Task: estimate the r2SCAN meta-GGA result for the (110) surface of L-Mg$_{2}$NF (thickness t = 7.4 Å).
Answer: surface ionization energy 4.26 eV

Q: What does HSE06 hybrid DFT give for the (101) surface of AgZn$_{2}$InS$_{4}$ [I$\bar{4}$2m] (top layer a half layer of Ag, then S, from the bulk band edges)?
A: The surface ionization energy is 6.45 eV.

Task: estimate the r2SCAN meta-GGA result for the (110) surface of Al$_{2}$SiSe [Pna2$_{1}$].
Answer: surface ionization energy 4.73 eV

Q: What does HSE06 hybrid DFT give for the (201) surface of Ag2CuF4 [Cmmm] (ending in F over Ag2CuF2, from the bulk band edges)?
A: The surface ionization energy is 6.91 eV.

Task: estimate the TASK result for the (100) surface of GaAl$_{4}$Sb$_{5}$ [I$\bar{4}$m2] (thickness t = 4.4 Å).
Answer: surface ionization energy 5.33 eV

Task: estimate the r²SCAN+D4 result for the (001) surface of C$_{6}$F$_{8}$ [P2$_{1}$/c].
Answer: surface ionization energy 6.35 eV

Task: estimate the HSE06 hybrid DFT result for the (10$\bar{1}$0) surface of Y$_{3}$CuSnS$_{7}$ [P6$_{3}$] (top layer a half layer of Cu, then S, from the bulk band edges).
Answer: surface ionization energy 6.48 eV

Task: estimate the HSE06 hybrid DFT result for the (11$\bar{2}$0) surface of potassium trichloronickelate(II) (KNiCl$_{3}$) [P6$_{3}$cm] (top layer KCl, then 2 Cl, from the bulk band edges).
Answer: surface ionization energy 7.03 eV

Task: estimate the r²SCAN+rVV10 result for the (011) surface of BaAu$_{2}$SnS$_{4}$ [C222$_{1}$].
Answer: surface ionization energy 5.80 eV

Q: What does HSE06 hybrid DFT give for the (011) surface of cadmium orthoborate (Cd$_{3}$(BO$_{3}$)$_{2}$) [Pnnm] (top layer O, then CdO, from the bulk band edges)?
A: The surface ionization energy is 6.52 eV.

Task: estimate the HSE06 hybrid DFT result for the (11-1) surface of K2(H6TeO6)(SeO4) [C2/c] (ending in KO (out of KO2) over O (out of OSe), Se (out of OSe), O, H, O (out of KO2) and 2 H, from the bulk band edges).
Answer: surface ionization energy 8.25 eV

Q: What does r²SCAN+rVV10 give for the (100) surface of BiHgO$_{2}$Cl [P2$_{1}$/m]?
A: The surface ionization energy is 6.83 eV.

When SiC (cubic, F-43m) is measured, the surface ionisation energy is 7 eV (photoemission threshold).
Q: What does r2SCAN meta-GGA give for the (10$\bar{1}$0) surface of 2H-carborundum?
A: The surface ionization energy is 5.75 eV.

Q: What does r2SCAN meta-GGA give for the (101) surface of SmMg2H7 [P41212] (ending in H (out of Mg2H3) over MgH (out of Mg2H3), Mg, half a plane of H and H, from the bulk band edges) (remark: 4f levels left out)?
A: The surface ionization energy is 4.98 eV.

Task: estimate the rVV10 result for a two-dimensional structure of LaPtI [P$\bar{3}$m1] (2-layer stack).
Answer: surface ionization energy 5.38 eV

Q: What does HSE06 hybrid DFT give for the (001) surface of CoAl$_{4}$B$_{2}$O$_{10}$ [P2$_{1}$/c] (top layer O, then O and Al, from the bulk band edges)?
A: The surface ionization energy is 8.48 eV.